compound, functional, electron barrier from the first layer into the second [eV], hole barrier from the first layer into the second [eV], theoretical first layer's gap [eV], theoretical second layer's gap [eV]
"Al₀.₉₃₇₅Ga₀.₀₆₂₅As₀.₁₈₇₅Sb₀.₈₁₂₅/InAs heterojunction, strained to InAs₀.₈₇₅Sb₀.₁₂₅ (001)", HSE06 + SOC, -1.27, 0.110, 1.38, 0.215
"In₀.₂₅Ga₀.₇₅P₀.₈₁₂₅Sb₀.₁₈₇₅/GaAs heterojunction, strained to GaAs (001)", HSE06 + SOC, -0.249, -0.054, 1.607, 1.304
"Si₀.₄₀₆₂₅Ge₀.₅₉₃₇₅/Si₀.₂₁₈₇₅Ge₀.₇₈₁₂₅ heterojunction, strained to Si₀.₇₅Ge₀.₂₅ (001)", HSE06 + SOC, 0.0741, -0.198, 0.834, 0.710
"GaAs/AlAs₀.₈₁₂₅Sb₀.₁₈₇₅ heterojunction, strained to GaAs (001)", HSE06 + SOC, 0.0484, 0.182, 1.30, 1.54